First-principles data

| Crystal | Space group | Method | Result | experiment |
|---|---|---|---|---|
| C13H14Br2 | P-1 | r²SCAN+rVV10 | G 4.6 GPa; elastic modulus 11.8 GPa; Poisson's ratio 0.28; density 1.81 g cm⁻³; bulk modulus −V(∂P/∂V) 8.7 GPa; universal anisotropy 3.7 | - |
| Na2In2SeS3 | #5 | r²SCAN+rVV10 | G 7.9 GPa; elastic modulus 21.5 GPa; Poisson's ratio 0.37; density 3.53 g cm⁻³; bulk modulus −V(∂P/∂V) 19.8 GPa; universal anisotropy 8.2 | - |
| Ca2SnBr6 | #166 | r²SCAN+rVV10 | G 8 GPa; elastic modulus 21 GPa | - |
| Ca8AuZn2 | #12 | r2SCAN | G 11.7 GPa; elastic modulus 30.4 GPa; Poisson's ratio 0.30; density 3.11 g cm⁻³; bulk modulus −V(∂P/∂V) 25.3 GPa; universal anisotropy 0.53 | - |
| Y4PSe3 | #139 | r2SCAN | G 47.4 GPa; elastic modulus 120 GPa; Poisson's ratio 0.26; density 5.47 g cm⁻³; bulk modulus −V(∂P/∂V) 83.9 GPa; universal anisotropy 1.4 | - |
| cubic perovskite strontium cobaltite | #221 | r2SCAN | G 74 GPa; elastic modulus 192 GPa | - |
| La5IrS4 | I4/mmm | r²SCAN+rVV10 | G 40.5 GPa; elastic modulus 105 GPa; Poisson's ratio 0.29; density 6.60 g cm⁻³; bulk modulus −V(∂P/∂V) 83.0 GPa; universal anisotropy 1.2 | - |
| Ir5In2B4 | #8 | r2SCAN | G 61.7 GPa; elastic modulus 169 GPa; Poisson's ratio 0.37; density 13.9 g cm⁻³; bulk modulus −V(∂P/∂V) 208 GPa | - |
| monoclinic lithium metaborate | - | r2SCAN | G 36.7 GPa; elastic modulus 91.9 GPa; Poisson's ratio 0.25; density 2.24 g cm⁻³; bulk modulus −V(∂P/∂V) 33.9 GPa; universal anisotropy 12 | density 2.18 g/cm³ |
| PdAuZn6 | P4/mmm | r2SCAN | G 37.7 GPa; elastic modulus 103 GPa; Poisson's ratio 0.36; density 10.1 g cm⁻³; bulk modulus −V(∂P/∂V) 125 GPa; universal anisotropy 1.7 | - |
| rhodium tribromide (RhBr3) | #12 | r²SCAN+rVV10 | G 13.8 GPa; elastic modulus 35.0 GPa; Poisson's ratio 0.27; density 5.50 g cm⁻³; bulk modulus −V(∂P/∂V) 22.5 GPa; universal anisotropy 2.4 | density 5.56 g/cm³ (monoclinic) |
| CuPt2RhO6 | #65 | r2SCAN | G 46.8 GPa; elastic modulus 131 GPa; Poisson's ratio 0.40; density 9.77 g cm⁻³; bulk modulus −V(∂P/∂V) 210 GPa; universal anisotropy 15 | - |